Q: What does r²SCAN give for Sn2Au2Sr [P4/nmm]?
A: The mean Bader basin volume (Sr) is 20.5 Å³, the mean Bader basin volume (Au) is 28.3 Å³ and the mean Bader basin volume (Sn) is 24.5 Å³.

Task: estimate the r2SCAN+rVV10 result for Tl2TiCl6 [Fm-3m] (remark: without LO-TO splitting).
Answer: highest zone-center phonon frequency 337 cm⁻¹

Q: What does HSE give for the (101) facet of tetragonal arsenic pentoxide (top layer As, then O and O, from the bulk band edges)?
A: The surface ionization energy is 9.3 eV.

Q: What does r²SCAN give for the (100) facet of half-Heusler SnCoNb (no spin)?
A: The surface energy is 2.4 J/m².

Task: estimate the r²SCAN result for UCd2O5 [C2/c].
Answer: hole Frohlich coupling 4.43, hole polaron binding 247 meV and mean longitudinal polar phonon 53 meV

Task: estimate the r²SCAN result for BiYSr2O6 [R-3].
Answer: density 6.32 g/cm³

Q: What does HSE06, on the structure from r2SCAN+U give for Li2MnF4 [P4122]?
A: The electronic permittivity is 2.05.

Q: What does r²SCAN give for GaTi6C3 [P21/m]?
A: The volume is 13 Å³ per atom.